InAl$_{2}$B$_{2}$N$_{5}$ in #44, uniaxial ε_[001] = +3%, ε$_{⊥}$ = 0
functional: DFT-HSE06
calculated E$_{g}$ (direct): 3.298 eV
E(ε) − E(0): 11.71 meV per atom
axial stress under uniaxial loading (tensile positive): 13.57 GPa

CdZn$_{4}$S$_{3}$Te$_{2}$ in #160, biaxially strained by -0.75% in the (11$\bar{2}$0) plane
functional: vdW-DF-C09
calculated E$_{g}$ (direct): 0.466 eV